[DFT (PBEsol)] Al5As3P2 (I-4m2): static dielectric constant ε_0 = 11.1
[DFT (r2SCAN)] NaAg2BiCl6 (sodium silver bismuth chloride) (R3): static dielectric constant ε_0 = 10.6
[revPBE] bixbyite indium(III) oxide: static dielectric constant ε_0 = 12.5
[DFT (r2SCAN)] La2YTa3O12 (C2/c): static dielectric constant ε_0 = 25.0
[DFT (PBEsol)] AsGaS4 (I-4), at 4.5 GPa: static dielectric constant ε_0 = 12.5
[r²SCAN and r²SCAN+rVV10] bismuth disulfide (P21): static dielectric constant ε_0 = 49.9
[r²SCAN and r²SCAN+rVV10] AgO7SbSe2 (Cmcm) (remark: has imaginary modes): static dielectric constant ε_0 = 10.8
[r²SCAN and HSE06] Ag2CuAuF6 (silver copper gold fluoride) (P-1): static dielectric constant ε_0 = 7.5
[r²SCAN and HSE06] Sr5O(AsO4)3 (P63/m): static dielectric constant ε_0 = 9.4
[r²SCAN and r²SCAN+rVV10] Ga7AlSb8 (gallium aluminum antimonide) (F-43m): static dielectric constant ε_0 = 15.6
[r²SCAN and r²SCAN+rVV10] HgCdTe2 (mercury cadmium telluride) (Pmn21): static dielectric constant ε_0 = 14.9
[r²SCAN and HSE06] Li8TaO6 (lithium tantalum oxide) (P-1): static dielectric constant ε_0 = 12.4
[r²SCAN and r²SCAN+rVV10] CdZn3Te4 (cadmium zinc telluride) (P-43m): static dielectric constant ε_0 = 10.5
[r²SCAN and r²SCAN+rVV10] AgClO4Pb4 (P4/n): static dielectric constant ε_0 = 12.4
[DFT (PBEsol)] La3NbO7 (lanthanum niobium oxide) (Pnma), -1.2% biaxial strain in the (100) plane: static dielectric constant ε_0 = 34.5
[r²SCAN and r²SCAN+rVV10] Bi2S4Sr3Te2 (R-3m): static dielectric constant ε_0 = 26.5